Calculated properties

With r2SCAN meta-GGA, we obtain for TaVCo [Imma, no. 74] a formation energy of -0.17 eV per atom.
With HSEsol, we obtain for Sc24GeTe11S24 [Pmmm, no. 47] a formation energy of -1.87 eV per atom.
With DFT (PBEsol), we obtain for CsRb2KF4 [Imm2, no. 44] a formation energy of -2.58 eV per atom.
Calculations on Ba2BiSb2 [Immm] with r2SCAN meta-GGA yield a formation energy of -1.01 eV per atom.
With r2SCAN meta-GGA, we obtain for Ni6InSi [P4/mmm, no. 123] a formation energy of -0.23 eV per atom.
With r2SCAN meta-GGA, we obtain for PtAgAu2 [P4/mmm, no. 123] a formation energy of -0.03 eV per atom.
With r2SCAN+rVV10, we obtain for In12SnBi7 [R-3] a formation energy of 0.04 eV per atom.
Calculations on NpBi2 [Cmce, no. 64] with r2SCAN meta-GGA yield a formation energy of -0.44 eV per atom.
Calculations on Ba2Zn3S5 [Cmmm, no. 65] with DFT (PBEsol) yield a formation energy of -1.07 eV per atom.
With DFT (PBEsol), we obtain for magnesium nitride chloride [P-6m2, no. 187] (remark: doubtful: it includes the strain energy of another functional's geometry) a formation energy of -0.38 eV per atom.
Calculations on SrMgP3O2N5 [P21/c, no. 14] with r2SCAN meta-GGA yield a formation energy of -1.56 eV per atom.
Calculations on Rb4Pa3PuSe8 [R-3m, no. 166] with r2SCAN+rVV10 yield a formation energy of -1.62 eV per atom.
Calculations on Sr2MgF6 [P21/c, no. 14] with r2SCAN meta-GGA yield a formation energy of -4.04 eV per atom.
With DFT-LDA, we obtain for Pb3ZnSe2Te2 [R-3m, no. 166] (remark: doubtful: it includes the strain energy of another functional's geometry) a formation energy of -0.36 eV per atom.
With HSE06+D3(BJ), we obtain for a 2D sheet of HfZrTaSe6 [R3, no. 146] (1 layer) (remark: doubtful: it includes the strain energy of another functional's geometry) a formation energy of -1.11 eV per atom.
With r2SCAN+rVV10, we obtain for a random solid solution of Ge0.733Y0.267Te [Fm-3m, no. 225] (remark: The cell didn't keep the structure that is given, since its atoms moved up to 1.3 Å from their sites, so its values are those of a distorted form) a formation energy of -0.44 eV per atom.
With r2SCAN+rVV10, we obtain for CuGeAsTe [R3m, no. 160] a formation energy of -0.04 eV per atom.
With r2SCAN meta-GGA, we obtain for Ag3SF2 [Immm, no. 71] a formation energy of -0.86 eV per atom.
Calculations on Ti2BiO [Cmmm, no. 65] with r2SCAN meta-GGA yield a formation energy of -1.42 eV per atom.
With r2SCAN+U, we obtain for LiV2O4 [R-3m, no. 166] a formation energy of -2.49 eV per atom.
With r2SCAN meta-GGA, we obtain for BaWCu2 [P-3, no. 147] a formation energy of 0.05 eV per atom.
With r2SCAN+U+rVV10, we obtain for Cu2Br3F [C2/m, no. 12] a formation energy of -0.72 eV per atom.
Calculations on (CSF4)(C2F4)5 [P1, no. 1] with rev-vdW-DF2 yield a formation energy of -1.19 eV per atom.
With SCAN, we obtain for ScIn2Al [P4/mmm, no. 123] (remark: doubtful: it includes the strain energy of another functional's geometry) a formation energy of -0.45 eV per atom.